First-principles data

A neutral nickel-on-silver antisite in AgCo4Ni3 in P2/m, monoclinic (calculated in a cell of 32 atoms) was studied in optPBE-vdW, where its density of states within about 0.4 eV of the Fermi level equals 1.220 states/eV per atom, its spin polarisation near the Fermi level equals -71.47 %, its net spin moment of the cell equals 34.64 μB and its largest spin moment on one atom equals 1.723 μB. Within mTASK, Mo substituting for Nb (14-fold site) in Ta3Nb4Fe in P4/mmm (1 in 16) (remark: doubtful) is found to have a density of states within about 0.4 eV of the Fermi level of 0.980 states/eV per atom, a spin polarisation near the Fermi level of 1.85 %, a net spin moment of the cell of 2.724 μB and a largest spin moment on one atom of 2.556 μB. Within HSE06+D3(BJ), a neutral missing molybdenum atom (6-fold site) in Mo2S7TeV2 in P3m1, trigonal (calculated in a cell of 36 atoms) is found to have a density of states within about 0.4 eV of the Fermi level of 0.177 states/eV per atom, a spin polarisation near the Fermi level of 16.81 %, a net spin moment of the cell of 6.04 μB and a largest spin moment on one atom of 1.146 μB. MgPt3 in Fmmm, orthorhombic was studied in DFT-r2SCAN, where its density of states within about 0.4 eV of the Fermi level equals 0.931 states/eV per atom and its highest zone-centre vibration of the computed cell equals 275.3 cm⁻¹. Manganese on the niobium site in C7Hf2Nb2Ta3 in R-3m, rhombohedral (25% Mn doping) was studied in r2SCAN+rVV10, where its density of states within about 0.4 eV of the Fermi level equals 0.274 states/eV per atom, its spin polarisation near the Fermi level equals -1.96 %, its net spin moment of the cell equals 2.507 μB and its largest spin moment on one atom equals 2.622 μB. ordered Hf0.5Zr0.5Cr2 in F-43m, cubic was studied in DFT-r2SCAN, where its density of states within about 0.4 eV of the Fermi level equals 0.710 states/eV per atom. MoVSi in Pnma was studied in DFT-PBEsol, where its density of states within about 0.4 eV of the Fermi level equals 0.652 states/eV per atom, its shear modulus (Hill average) equals 104.0 GPa, its Young's modulus (Hill average) equals 271.4 GPa, its Poisson's ratio (Hill average) equals 0.304, its longitudinal speed of sound in a polycrystal equals 7.182 km/s and its transverse speed of sound in a polycrystal equals 3.810 km/s. Ir6CoGa5 in Immm was studied in DFT-r2SCAN, where its density of states within about 0.4 eV of the Fermi level equals 0.206 states/eV per atom, its spin polarisation near the Fermi level equals 0.87 % and its largest spin moment on one atom equals 2.029 μB.